{"formula": "Ti3CoSe6", "sg": "No. 148", "xc": "r2SCAN", "atomic volume [A^3/atom]": 19.9}
{"formula": "VCs2Br4Cl2", "sg": "No. 69", "xc": "HSE06", "calculated E_g^dir [eV]": 1.75}
{"formula": "PtGeSe", "sg": "Pca21", "xc": "r2SCAN", "percentage lattice strain Δa/a at 1% volume dilatation": 0.32, "Δb/b (%) per 1% ΔV/V": 0.36, "per cent change in c-axis length for a unit-cell volume change of 1 per cent": 0.32}
{"formula": "Rh4Ni5Mn", "sg": "No. 12", "xc": "r2SCAN", "Mn local moment [Bohr magnetons]": 3.66}